Computed values

r2SCAN+U run on Ti2WO6 (P21/m) finished: density = 5.20 g/cm³, energy above competing phases = 169 meV/atom
DFT (PBEsol) run on MgBe3C4N8 (I222) finished: density = 2.116 g/cm³, mean distance to the nearest neighbour = 1.376 Å, lattice constant a = 4.337 Å, lattice constant b = 8.725 Å, lattice constant c = 8.768 Å, mean distance from Be to its 4 nearest neighbours = 1.735 Å
DFT (r2SCAN) run on NaLa2Th3 (P-3m1) finished: density = 7.99 g/cm³, energy above competing phases = 34 meV/atom, cohesive energy = 4.43 eV/atom, states at Fermi level = 1.02 per eV per atom
a learned potential run on amorphous Al63Si37 oxynitride with 29% N finished: density = 2.853 g/cm³, number density = 84.796 atoms/nm³, mean coordination of the cations = 4.206
r2SCAN+rVV10 run on La2PbBi (Pmmn) finished: density = 8.26 g/cm³, energy above competing phases = 8 meV/atom, cohesive energy = 4.57 eV/atom, states at Fermi level = 0.49 per eV per atom
r2SCAN+rVV10 run on non-crystalline Ge33Te17Se50 (remark: a learned potential made the glass) finished: density = 4.508 g/cm³, Young's modulus = 18.1 GPa, mean coordination = 2.64, mean bond length = 2.446 Å, formation energy = -0.138 eV/atom
r2SCAN+rVV10 run on non-crystalline (SiO2)0.674(Al2O3)0.143(TiO2)0.183 (remark: a learned potential made the glass) finished: density = 2.641 g/cm³, Young's modulus = 82.308 GPa, mean coordination of the cations = 4.195, mean bond length = 1.704 Å, formation energy = -3.046 eV/atom
DFT (r2SCAN) run on V12WAl3 (Pmmm) finished: density = 6.60 g/cm³
DFT (r2SCAN) run on FePd5 (Cmmm) finished: density = 11.16 g/cm³, energy above competing phases = -4 meV/atom, cohesive energy = 4.33 eV/atom, states at Fermi level = 0.69 per eV per atom
r2SCAN+rVV10 run on non-crystalline (HfO2)0.753(Al2O3)0.124(TiO2)0.124 (remark: a learned potential made the glass) finished: density = 7.836 g/cm³, Young's modulus = 150.032 GPa, mean coordination of the cations = 6.023, mean bond length = 2.044 Å, formation energy = -3.578 eV/atom
r2SCAN+U run on RbAlW2O8 (P-3m1) finished: density = 5.01 g/cm³, energy above competing phases = 22 meV/atom
DFT (r2SCAN) run on BaZnTi2N4 (Pc) finished: density = 5.34 g/cm³, energy above competing phases = 4 meV/atom, cohesive energy = 5.29 eV/atom
DFT (r2SCAN) run on CeHf7O16 (P1) finished: density = 9.92 g/cm³, energy above competing phases = 44 meV/atom, cohesive energy = 7.66 eV/atom
r2SCAN+rVV10 run on amorphous Si94Y6 oxynitride with 78% N (remark: a learned potential made the glass) finished: density = 3.122 g/cm³, Young's modulus = 215.808 GPa, mean coordination of the cations = 4.130, mean bond length = 1.788 Å, formation energy = -1.487 eV/atom
DFT (r2SCAN) run on MgWO4·H2O (P21/c) finished: density = 4.63 g/cm³, energy above competing phases = 25 meV/atom, cohesive energy = 5.27 eV/atom
r2SCAN+rVV10 run on non-crystalline Ge38As32S30 (remark: a learned potential made the glass) finished: density = 4.233 g/cm³, Young's modulus = 38.602 GPa, mean coordination = 3.097, mean bond length = 2.409 Å, formation energy = -0.045 eV/atom